First-principles data

r2SCAN meta-GGA gives Ta2IrPd (P4/mmm) a cell volume V (Z = 1) of 63.88 Å³ and a volume per atom of 15.97 Å³. MEAM (force field) predicts that fcc lithium has a cell volume V (4 atoms) of 85.02 Å³.